r2SCAN meta-GGA run on Bi₄ZnPd₁₅ [P4/mmm] finished: 11 component of the elastic stiffness tensor in Voigt notation = 190 GPa, 12 component of the elastic stiffness tensor in Voigt notation = 119 GPa, 13 component of the elastic stiffness tensor in Voigt notation = 128 GPa, 33 component of the elastic stiffness tensor in Voigt notation = 179 GPa, 44 component of the elastic stiffness tensor in Voigt notation = 52.6 GPa, 66 component of the elastic stiffness tensor in Voigt notation = 37.6 GPa
r2SCAN meta-GGA run on B2 AlOs, (100)-oriented surface, top layer half a layer of Al, then Os finished: isotropic surface stress f (tensile positive) = 2.9 N/m
r2SCAN+U run on orthorhombic chromium vanadate, (001)-oriented surface, top layer half a layer of Cr, then O finished: outward displacement of the outermost Cr atoms relative to the slab centre = -0.35 Å
r2SCAN meta-GGA run on InPt₆Rh [C2/m] finished: Rh atomic magnetic moment μ(Rh) = 0.85 μB
HSE06 + spin-orbit coupling run on Bi₃AsTe₃ [P2₁/m] finished: Seebeck coefficient S of the undoped material at 300 K along the principal axis of lowest conductivity = -137 uV/K, Seebeck coefficient S of the undoped material at 600 K along the principal axis of lowest conductivity = -114 uV/K, Seebeck coefficient S of the undoped material at 900 K along the principal axis of lowest conductivity = -109 uV/K
r2SCAN meta-GGA run on Sn₄NiY₂ [Amm2] finished: mean Bader atomic volume of yttrium = 17.4 Å^3, mean Bader atomic volume of nickel = 16.4 Å^3, mean Bader atomic volume of tin = 29.0 Å^3
r2SCAN meta-GGA run on InPt₄Sc₃ [R3̄m], neutral vacancy on the In sublattice, 32-site supercell finished: average outward displacement of the defect's nearest neighbors = -0.002 Å, maximum host-atom displacement = 0.092 Å
HSE06 hybrid DFT run on ThSb, (110) film, about 11 Å thick, with Gd for the outermost Th finished: workfunction = 3.92 eV